At the r2SCAN+rVV10 shifted to the HSE06 gap level, double perovskite Cs$_{2}$NaErCl$_{6}$ shows an onset of direct absorption at 10 per μm of 7.05 eV, a direct absorption at 589 nm of 0.00 per μm and an efficiency of an ideal solar cell 0.5 μm thick by direct absorption of 0.0 %.
At the r2SCAN shifted to the HSE06 gap level, K$_{2}$PmPuO$_{6}$ [Fm-3m] shows an onset of direct absorption at 10 per μm of 3.33 eV, a direct absorption at 589 nm of 0.00 per μm and an efficiency of an ideal solar cell 0.5 μm thick by direct absorption of 2.2 %.
According to r2SCAN+U shifted to the HSE06 gap, Ca6VO8 [I4/mmm] has an onset of direct absorption at 10 per μm of 4.86 eV, a direct absorption at 589 nm of 0.00 per μm and an efficiency of an ideal solar cell 0.5 μm thick by direct absorption of 1.6 %.
At the r2SCAN+rVV10 shifted to the HSE06 gap level, double perovskite cesium sodium bismuth chloride shows an onset of direct absorption at 10 per μm of 4.97 eV, a direct absorption at 589 nm of 0.00 per μm and an efficiency of an ideal solar cell 0.5 μm thick by direct absorption of 0.0 %.
At the r2SCAN shifted to the HSE06 gap+SOC level, tetragonal AuCsBr2F [#139] shows an onset of direct absorption at 10 per μm of 0.39 eV and an efficiency of an ideal solar cell 0.5 μm thick by direct absorption of 8.4 %.
At the r2SCAN+rVV10 shifted to the HSE06 gap level, CsTiSe$_{2}$S [P-1] shows an onset of direct absorption at 10 per μm of 2.14 eV.
According to r2SCAN shifted to the HSE06 gap, Ac$_{2}$AlRhO$_{6}$ [Fm-3m] has an onset of direct absorption at 10 per μm of 5.76 eV, a direct absorption at 589 nm of 0.00 per μm and an efficiency of an ideal solar cell 0.5 μm thick by direct absorption of 0.3 %.
At the r2SCAN+rVV10 shifted to the HSE06 gap level, Cs$_{2}$YCuBr$_{6}$ [Fm-3m] shows an onset of direct absorption at 10 per μm of 4.42 eV, a direct absorption at 589 nm of 0.00 per μm and an efficiency of an ideal solar cell 0.5 μm thick by direct absorption of 0.0 %.
According to r2SCAN+rVV10 shifted to the HSE06 gap, C$_{24}$H$_{22}$I$_{6}$S$_{6}$ [P-1] has an onset of direct absorption at 10 per μm of 1.49 eV and an efficiency of an ideal solar cell 0.5 μm thick by direct absorption of 31.0 %.
At the r2SCAN+rVV10 shifted to the HSE06 gap level, radium chloride (RaCl$_{2}$) [Fm-3m] shows an onset of direct absorption at 10 per μm of 7.32 eV, a direct absorption at 589 nm of 0.00 per μm and an efficiency of an ideal solar cell 0.5 μm thick by direct absorption of 0.0 %.
At the r2SCAN+U+rVV10 shifted to the HSE06 gap level, Cs2SrTiCl6 [Fm-3m] shows an onset of direct absorption at 10 per μm of 6.34 eV, a direct absorption at 589 nm of 0.00 per μm and an efficiency of an ideal solar cell 0.5 μm thick by direct absorption of 1.1 %.
According to r2SCAN+U shifted to the HSE06 gap, NiPd$_{2}$F$_{9}$ [P321] has an onset of direct absorption at 10 per μm of 0.92 eV and an efficiency of an ideal solar cell 0.5 μm thick by direct absorption of 23.8 %.
According to r2SCAN shifted to the HSE06 gap+SOC, SrBiCuS3 [Cmcm] has an onset of direct absorption at 10 per μm of 2.23 eV and a direct absorption at 589 nm of 5.3 per μm.
According to r2SCAN shifted to the HSE06 gap, BaPuF$_{6}$ [Fm-3m] has an onset of direct absorption at 10 per μm of 7.75 eV, a direct absorption at 589 nm of 0.00 per μm and an efficiency of an ideal solar cell 0.5 μm thick by direct absorption of 0.0 %.
At the r2SCAN shifted to the HSE06 gap level, Cs2PtF6 [Fm-3m] shows an onset of direct absorption at 10 per μm of 7.60 eV, a direct absorption at 589 nm of 0.00 per μm and an efficiency of an ideal solar cell 0.5 μm thick by direct absorption of 0.0 %.